Simulation summary

## orthorhombic RuN2 (#58)
r²SCAN results
resistivity at 300 K (a): 22 μΩ cm
resistivity at 300 K (b): 35 μΩ cm
resistivity at 300 K (c): 52 μΩ cm

## orthorhombic VTi3C4 (#65)
r²SCAN results
resistivity at 300 K (a): 26 μΩ cm
resistivity at 300 K (b): 21 μΩ cm
resistivity at 300 K (c): 27 μΩ cm